Calculated properties

Q: What does r²SCAN give for CsNa2YBi2 in No. 26?
A: The average volume per atom is 38.8 A^3/atom.

Task: estimate the r²SCAN+SOC result for RuMoCN in No. 38.
Answer: average volume per atom 10.1 A^3/atom